DFT results

We ran DFT (r2SCAN) on ordered Ga₀.₅Al₀.₅N (P3m1, No. 156) and found that its average linear thermal expansion coefficient at 300 K is 3.4 ppm/K, its mean α_L (300–1000 K) is 5.0 ppm/K, its fully quasi-harmonic thermal expansion coefficient at 300 K is 3.4 ppm/K, its Gruneisen constant at 300 K is 0.81, its thermal pressure coefficient at 300 K is 2.0 MPa/K and its zero-point volume expansion is 0.74 % of volume. We ran DFT (r2SCAN) on CoSn (P6/mmm) and found that its average linear thermal expansion coefficient at 300 K is 11.2 ppm/K, its mean α_L (300–1000 K) is 11.7 ppm/K, its fully quasi-harmonic thermal expansion coefficient at 300 K is 11.8 ppm/K, its Gruneisen constant at 300 K is 1.53, its thermal pressure coefficient at 300 K is 3.6 MPa/K and its zero-point volume expansion is 0.44 % of volume. When NbGe2 (P6222) is calculated with DFT (r2SCAN), the average linear thermal expansion coefficient at 300 K is 9.8 ppm/K, the mean α_L (300–1000 K) is 10.2 ppm/K, the fully quasi-harmonic thermal expansion coefficient at 300 K is 10.3 ppm/K, the Gruneisen constant at 300 K is 1.82, the thermal pressure coefficient at 300 K is 4.4 MPa/K and the zero-point volume expansion is 0.40 % of volume. When SrPdIn₂ (Cmcm, No. 63) is calculated with DFT (r2SCAN), the average linear thermal expansion coefficient at 300 K is 18.0 ppm/K, the fully quasi-harmonic thermal expansion coefficient at 300 K is 20.0 ppm/K, the electronic component α_e of the coefficient of thermal expansion is 0.1 ppm/K, the Gruneisen constant at 300 K is 1.54, the thermal pressure coefficient at 300 K is 2.5 MPa/K and the zero-point volume expansion is 0.39 % of volume. We ran DFT (r2SCAN) on Ti₂Pd₃ (Cmcm, No. 63) and found that its average linear thermal expansion coefficient at 300 K is 11.7 ppm/K, its fully quasi-harmonic thermal expansion coefficient at 300 K is 13.3 ppm/K, its electronic component α_e of the coefficient of thermal expansion is 0.1 ppm/K, its Gruneisen constant at 300 K is 2.26, its thermal pressure coefficient at 300 K is 5.9 MPa/K and its zero-point volume expansion is 0.38 % of volume. We ran DFT (r2SCAN) on Zr₅NiSb₃ (P6₃/mcm, No. 193) and found that its average linear thermal expansion coefficient at 300 K is 9.9 ppm/K, its mean α_L (300–1000 K) is 10.4 ppm/K, its fully quasi-harmonic thermal expansion coefficient at 300 K is 10.5 ppm/K, its electronic component α_e of the coefficient of thermal expansion is 0.1 ppm/K, its Gruneisen constant at 300 K is 1.86 and its thermal pressure coefficient at 300 K is 3.6 MPa/K. When IrAl₃ (P6₃/mmc, No. 194) is calculated with DFT (r2SCAN), the average linear thermal expansion coefficient at 300 K is 8.5 ppm/K, the mean α_L (300–1000 K) is 9.3 ppm/K, the fully quasi-harmonic thermal expansion coefficient at 300 K is 8.9 ppm/K, the Gruneisen constant at 300 K is 1.73, the thermal pressure coefficient at 300 K is 4.1 MPa/K and the zero-point volume expansion is 0.49 % of volume. When orthorhombic Y₂TiO₅ is calculated with DFT (r2SCAN), the average linear thermal expansion coefficient at 300 K is 7.3 ppm/K, the mean α_L (300–1000 K) is 8.6 ppm/K, the fully quasi-harmonic thermal expansion coefficient at 300 K is 7.5 ppm/K, the Gruneisen constant at 300 K is 1.33, the thermal pressure coefficient at 300 K is 3.2 MPa/K and the zero-point volume expansion is 0.67 % of volume.